Ca2MgSi2 (space group P4/mbm) / r2SCAN / total magnetic moment per atom 0.1 Bohr magnetons per atom
hexagonal Ho5In3 (space group P63/mcm, #193) / r2SCAN / first-neighbor distance r(Ho–In) 3.14 Å
tetragonal ordered Sr2Ir2GaSi0.5Ge0.5 (space group I4mm, #107), under uniaxial strain of +2.4% in the [100] direction, other dimensions fixed / r2SCAN / mean density of states in a window of roughly ±0.4 eV centred on EF 0.455 states/eV per atom / strain energy Es 6.706 meV atom⁻¹ / uniaxial stress (tension positive) 3.795 GPa
L10 NiCu (space group P4/mmm) / r2SCAN / sum of the elastic compliance constants s11 and s12 at 0 K 6.48 1/TPa / elastic compliance S13 at 0 K -4.66 1/TPa / elastic compliance S33 at 0 K 11.1 1/TPa